Computed values

HSE06 with spin-orbit coupling where it matters, at 300 K run on alpha-GaO(OH) in Pnma finished: electron density-of-states effective mass (HSE06) = 0.32 m_0
HSE06 with spin-orbit coupling where it matters, at 300 K run on ZnGa4As4S in R3m finished: electron density-of-states effective mass (HSE06) = 0.08 m_0
HSE06 with spin-orbit coupling where it matters, at 300 K run on SrAs2O6 in P-31m finished: electron density-of-states effective mass (HSE06) = 0.46 m_0
HSE06 with spin-orbit coupling where it matters, at 300 K run on Ag2CdSiTe4 in I-4, carriers: electrons finished: electron density-of-states effective mass (HSE06) = 0.12 m_0